WNi3 in P63/mmc by optB88-vdW → cell volume V 95.44 Å³, number of atoms in the cell 8, volume per atom 11.93 Å³